First-principles data

crystal & symmetry & method & cell volume (7 atoms) [Å³] \\
\hline
PdCu4Au2 & P-4m2 & SevenNet-l3i5 (machine-learned potential) & 108.2 \\